Simulation summary

Crystal; Symmetry; System; Theory; Remark; Result
glassy Sn-Ga-Zn-O (cation ratio Sn:Ga:Zn = 56:24:20); -; -; r2SCAN meta-GGA; a learned potential made the glass; static k value 13.478
BaAg4; Fmmm; -; r2SCAN meta-GGA; -; "CIE L* 84; a* coordinate in CIELAB color space -3; b* value -1; CIELAB chroma C* 4"
Sc5Mg4Cu; P4/mmm; -; r2SCAN meta-GGA; -; "R(450 nm) 53 %; R(550 nm) 53 %; R(633 nm) 53 %; R(650 nm) 54 %"
CaCuGeO4·H2O; P21/c; -; r2SCAN meta-GGA; -; E_f -1.7 eV/atom
non-crystalline Co-Cr-P (12 at.% Cr and 12 at.% P, balance Co); -; -; r2SCAN meta-GGA; "a learned potential made the glass; this method failed its lab check"; vibrational thermal conductivity at 300 K 0.89 W/(m K)
Sc2MnPd; P4/mmm; -; r²SCAN + spin-orbit coupling; -; magnetization due to electron spin 0.53 T
BiSnCl5; P2_1/c; -; r²SCAN+rVV10; -; theoretical Eg 3.0 eV
La2O3; R-3c; absolute temperature 600 K; r2SCAN meta-GGA; -; "lattice thermal conductivity κL of an individual 100 nm crystallite along the a axis 2.4 W/(m K); intragrain lattice thermal conductivity along b for a grain size of 100 nm 2.4 W/(m K); κL along c in a single 100 nm grain 1.8 W/(m K)"